Within PET-OMAD-S (machine-learned potential), ordered Cd$_{3}$P$_{0.5}$As$_{1.5}$ (#166) is found to have a volume of the conventional unit cell (hexagonal axes, 30 atoms) of 746.7 Å³.

Within PBEsol, TlNi$_{5}$As (#123) is found to have a conventional cell volume of 90.55 Å³ and a number of formula units Z of 1.

ZnFe$_{3}$ (#166) was studied in MACE-MPA-0 (machine-learned potential), where its unit cell volume (hexagonal axes, Z = 3) equals 146.1 Å³.

Within r2SCAN, TaAgS$_{2}$ (#194) is found to have a unit cell volume (8 atoms) of 151.2 Å³.

ordered In$_{0.5}$Al$_{0.5}$N (#166) was studied in PBEsol, where its unit-cell volume (hexagonal axes, 12 atoms) equals 124.8 Å³.

SrTe3 (P-421m) was studied in PBEsol+D3(BJ), where its unit-cell volume equals 239.7 Å³, its number of formula units Z equals 2 and its volume per atom equals 29.96 Å³.

GaInN$_{2}$ (#160) was studied in LDA, where its unit cell volume (hexagonal axes) equals 158.6 Å³ and its number of formula units Z equals 3.

Cd3HgSeTe3 (Pmm2) was studied in r2SCAN, where its unit cell volume equals 268.8 Å³ and its number of atoms in the cell equals 8.

Within MS1, Tl$_{5}$P$_{3}$S$_{3}$ (#25) is found to have a unit cell volume (11 atoms) of 319.5 Å³ and a volume per atom of 29.04 Å³.

ScAgGa (Imm2) was studied in HSE06, where its cell volume V (12 atoms) equals 224.5 Å³.

Within LAK, V$_{4}$O$_{7}$ (#2) is found to have a cell volume (Z = 2) of 227.5 Å³.

LaPtAs (Cmcm) was studied in PBEsol, where its cell volume V (12 atoms) equals 262.3 Å³.

Within r2SCAN, VBiSr$_{2}$O$_{6}$ (#36) is found to have a cell volume of 661.6 Å³ and a number of atoms in the cell of 40.

Within PET-OMat-S (machine-learned potential), FeIr3 (Pm-3m) (remark: not the ground state) is found to have a conventional cell volume of 55.65 Å³ and a number of formula units Z of 1.

Within PBEsol, V2CrCo6Al3 (Immm) is found to have a conventional cell volume (24 atoms) of 273.8 Å³ and a volume per atom of 11.41 Å³.

tetragonal CsRb2KH4 (P4/mmm, #123) was studied in HSE06, where its cell volume equals 223.6 Å³ and its number of atoms in the cell equals 8.